crystal & space group & theory & ρ × λ (worst-case axis) [10⁻¹⁶ Ω m²] & charge-current spin polarization P$_j$ (majority spin positive) [%] \\
\hline
YNiAl4 & Cmcm & a sum over the Fermi surface (r2SCAN on LDA's structure, without spin-orbit coupling) & 32.0 & 0.0 \\